Task: estimate the DFT (r2SCAN) result for hexagonal lithium zinc antimonide (LiZnSb) in P6₃mc.
Answer: isochoric heat capacity (50 K) 24.9 J/(mol K), isochoric heat capacity (100 K) 50.7 J/(mol K), isochoric heat capacity (200 K) 66.9 J/(mol K), isochoric heat capacity (298 K) 71.1 J/(mol K), isochoric heat capacity (600 K) 73.8 J/(mol K) and isochoric heat capacity (1000 K) 74.4 J/(mol K)

Task: estimate the DFT (r2SCAN) result for Sr₂ScF₇ in P2₁/c.
Answer: isochoric heat capacity (50 K) 39 J/(mol K), isochoric heat capacity (100 K) 107 J/(mol K), isochoric heat capacity (200 K) 187 J/(mol K), isochoric heat capacity (298 K) 217 J/(mol K), isochoric heat capacity (600 K) 240 J/(mol K) and isochoric heat capacity (1000 K) 246 J/(mol K)

Q: What does DFT (r2SCAN) give for Mg₆Ni₁₆As₇ in Fm-3m?
A: The isochoric heat capacity (50 K) is 162 J/(mol K), the isochoric heat capacity (100 K) is 423 J/(mol K), the isochoric heat capacity (200 K) is 621 J/(mol K), the isochoric heat capacity (298 K) is 673 J/(mol K), the isochoric heat capacity (600 K) is 710 J/(mol K) and the isochoric heat capacity (1000 K) is 719 J/(mol K).

Q: What does r²SCAN+U give for RbVF₄·2H₂O in C2/c?
A: The isochoric heat capacity (50 K) is 48 J/(mol K), the isochoric heat capacity (100 K) is 95 J/(mol K), the isochoric heat capacity (200 K) is 154 J/(mol K), the isochoric heat capacity (298 K) is 187 J/(mol K), the isochoric heat capacity (600 K) is 233 J/(mol K) and the isochoric heat capacity (1000 K) is 258 J/(mol K).

Task: estimate the DFT (r2SCAN) result for monoclinic Y₂MoO₆.
Answer: isochoric heat capacity (50 K) 24.3 J/(mol K), isochoric heat capacity (100 K) 72.9 J/(mol K), isochoric heat capacity (200 K) 137.7 J/(mol K), isochoric heat capacity (298 K) 171.0 J/(mol K), isochoric heat capacity (600 K) 207.0 J/(mol K) and isochoric heat capacity (1000 K) 217.8 J/(mol K)

Task: estimate the r²SCAN+rVV10 result for C₅H₅ClCuN₂O₃ in C2/c.
Answer: isochoric heat capacity (50 K) 41 J/(mol K), isochoric heat capacity (100 K) 90 J/(mol K), isochoric heat capacity (200 K) 151 J/(mol K), isochoric heat capacity (298 K) 197 J/(mol K), isochoric heat capacity (600 K) 292 J/(mol K) and isochoric heat capacity (1000 K) 348 J/(mol K)

Task: estimate the r²SCAN+U result for K2Co(H2P2O7)2·2H2O in P-1.
Answer: isochoric heat capacity (50 K) 93 J/(mol K), isochoric heat capacity (100 K) 198 J/(mol K), isochoric heat capacity (200 K) 332 J/(mol K), isochoric heat capacity (298 K) 425 J/(mol K), isochoric heat capacity (600 K) 586 J/(mol K) and isochoric heat capacity (1000 K) 670 J/(mol K)

Q: What does r²SCAN+U give for Ba₂ZrMoO₆ in I4/mmm?
A: The isochoric heat capacity (50 K) is 41 J/(mol K), the isochoric heat capacity (100 K) is 102 J/(mol K), the isochoric heat capacity (200 K) is 173 J/(mol K), the isochoric heat capacity (298 K) is 205 J/(mol K), the isochoric heat capacity (600 K) is 236 J/(mol K) and the isochoric heat capacity (1000 K) is 244 J/(mol K).

Task: estimate the DFT (r2SCAN) result for La₂MgPdO₆ in R-3.
Answer: isochoric heat capacity (50 K) 37 J/(mol K), isochoric heat capacity (100 K) 88 J/(mol K), isochoric heat capacity (200 K) 160 J/(mol K), isochoric heat capacity (298 K) 197 J/(mol K), isochoric heat capacity (600 K) 234 J/(mol K) and isochoric heat capacity (1000 K) 243 J/(mol K)

Task: estimate the r²SCAN+rVV10 result for K2NbCl6 in P4/mnc.
Answer: isochoric heat capacity (50 K) 92.7 J/(mol K), isochoric heat capacity (100 K) 155.7 J/(mol K), isochoric heat capacity (200 K) 199.8 J/(mol K), isochoric heat capacity (298 K) 212.4 J/(mol K), isochoric heat capacity (600 K) 221.4 J/(mol K) and isochoric heat capacity (1000 K) 223.2 J/(mol K)

Q: What does DFT (r2SCAN) give for EuBi2O4Cl in P4/mmm?
A: The isochoric heat capacity (50 K) is 47.2 J/(mol K), the isochoric heat capacity (100 K) is 94.4 J/(mol K), the isochoric heat capacity (200 K) is 148.0 J/(mol K), the isochoric heat capacity (298 K) is 171.2 J/(mol K), the isochoric heat capacity (600 K) is 191.2 J/(mol K) and the isochoric heat capacity (1000 K) is 196.8 J/(mol K).

Task: estimate the DFT (r2SCAN) result for antifluorite K2O in Fm-3m.
Answer: isochoric heat capacity (50 K) 21.6 J/(mol K), isochoric heat capacity (100 K) 47.7 J/(mol K), isochoric heat capacity (200 K) 65.7 J/(mol K), isochoric heat capacity (298 K) 70.5 J/(mol K), isochoric heat capacity (600 K) 73.8 J/(mol K) and isochoric heat capacity (1000 K) 74.4 J/(mol K)
In experiments on K2O (Fm-3m), the heat capacity is 74.4 J/(mol K) (298 K).

Q: What does r²SCAN+rVV10 give for BaAu2SiSe3S in P1?
A: The isochoric heat capacity (50 K) is 87.2 J/(mol K), the isochoric heat capacity (100 K) is 134.4 J/(mol K), the isochoric heat capacity (200 K) is 172.0 J/(mol K), the isochoric heat capacity (298 K) is 185.6 J/(mol K), the isochoric heat capacity (600 K) is 196.0 J/(mol K) and the isochoric heat capacity (1000 K) is 198.4 J/(mol K).

Task: estimate the DFT (r2SCAN) result for In₂SnO₅ in Pnma.
Answer: isochoric heat capacity (50 K) 29.6 J/(mol K), isochoric heat capacity (100 K) 72.0 J/(mol K), isochoric heat capacity (200 K) 128.0 J/(mol K), isochoric heat capacity (298 K) 156.8 J/(mol K), isochoric heat capacity (600 K) 186.4 J/(mol K) and isochoric heat capacity (1000 K) 194.4 J/(mol K)

Task: estimate the DFT (r2SCAN) result for SrY2O4 in Cmcm.
Answer: isochoric heat capacity (50 K) 23.1 J/(mol K), isochoric heat capacity (100 K) 65.1 J/(mol K), isochoric heat capacity (200 K) 121.8 J/(mol K), isochoric heat capacity (298 K) 146.3 J/(mol K), isochoric heat capacity (600 K) 166.6 J/(mol K) and isochoric heat capacity (1000 K) 171.5 J/(mol K)

Task: estimate the r²SCAN+U result for hexagonal FeInO3 in P63/mmc.
Answer: isochoric heat capacity (50 K) 12.5 J/(mol K), isochoric heat capacity (100 K) 36.5 J/(mol K), isochoric heat capacity (200 K) 76.5 J/(mol K), isochoric heat capacity (298 K) 97.0 J/(mol K), isochoric heat capacity (600 K) 116.5 J/(mol K) and isochoric heat capacity (1000 K) 121.5 J/(mol K)

Q: What does r²SCAN+rVV10 give for As₂P in C2/m?
A: The isochoric heat capacity (50 K) is 21.0 J/(mol K), the isochoric heat capacity (100 K) is 40.5 J/(mol K), the isochoric heat capacity (200 K) is 60.6 J/(mol K), the isochoric heat capacity (298 K) is 67.8 J/(mol K), the isochoric heat capacity (600 K) is 72.9 J/(mol K) and the isochoric heat capacity (1000 K) is 74.1 J/(mol K).

Q: What does DFT (r2SCAN) give for Ca₃SeO₆ in R-3?
A: The isochoric heat capacity (50 K) is 17 J/(mol K), the isochoric heat capacity (100 K) is 66 J/(mol K), the isochoric heat capacity (200 K) is 146 J/(mol K), the isochoric heat capacity (298 K) is 189 J/(mol K), the isochoric heat capacity (600 K) is 231 J/(mol K) and the isochoric heat capacity (1000 K) is 243 J/(mol K).

Q: What does DFT (r2SCAN) give for orthorhombic dibarium silicate (Ba2SiO4)?
A: The isochoric heat capacity (50 K) is 39.2 J/(mol K), the isochoric heat capacity (100 K) is 77.0 J/(mol K), the isochoric heat capacity (200 K) is 113.4 J/(mol K), the isochoric heat capacity (298 K) is 133.7 J/(mol K), the isochoric heat capacity (600 K) is 159.6 J/(mol K) and the isochoric heat capacity (1000 K) is 168.7 J/(mol K).
Experimentally, it has a heat capacity of 134.9 J/(mol K) (298 K).

Task: estimate the DFT (r2SCAN) result for CsCl-type YIn.
Answer: isochoric heat capacity (50 K) 25.2 J/(mol K), isochoric heat capacity (100 K) 40.4 J/(mol K), isochoric heat capacity (200 K) 47.2 J/(mol K), isochoric heat capacity (298 K) 48.6 J/(mol K), isochoric heat capacity (600 K) 49.6 J/(mol K) and isochoric heat capacity (1000 K) 49.8 J/(mol K)

Task: estimate the DFT (r2SCAN) result for ZnMn₂S₄ in Fd-3m.
Answer: isochoric heat capacity (50 K) 36.4 J/(mol K), isochoric heat capacity (100 K) 93.8 J/(mol K), isochoric heat capacity (200 K) 144.9 J/(mol K), isochoric heat capacity (298 K) 159.6 J/(mol K), isochoric heat capacity (600 K) 170.8 J/(mol K) and isochoric heat capacity (1000 K) 172.9 J/(mol K)

Task: estimate the DFT (r2SCAN) result for V₃GaC₂ in P6₃/mmc.
Answer: isochoric heat capacity (50 K) 10.8 J/(mol K), isochoric heat capacity (100 K) 42.0 J/(mol K), isochoric heat capacity (200 K) 87.0 J/(mol K), isochoric heat capacity (298 K) 111.0 J/(mol K), isochoric heat capacity (600 K) 137.4 J/(mol K) and isochoric heat capacity (1000 K) 145.2 J/(mol K)

Q: What does r²SCAN+rVV10 give for SnN2S2 in C2/m?
A: The isochoric heat capacity (50 K) is 44.0 J/(mol K), the isochoric heat capacity (100 K) is 75.0 J/(mol K), the isochoric heat capacity (200 K) is 101.0 J/(mol K), the isochoric heat capacity (298 K) is 108.5 J/(mol K), the isochoric heat capacity (600 K) is 115.5 J/(mol K) and the isochoric heat capacity (1000 K) is 119.0 J/(mol K).

Task: estimate the DFT (r2SCAN) result for TiAsTe in Immm.
Answer: isochoric heat capacity (50 K) 18.3 J/(mol K), isochoric heat capacity (100 K) 45.6 J/(mol K), isochoric heat capacity (200 K) 65.1 J/(mol K), isochoric heat capacity (298 K) 70.2 J/(mol K), isochoric heat capacity (600 K) 73.5 J/(mol K) and isochoric heat capacity (1000 K) 74.4 J/(mol K)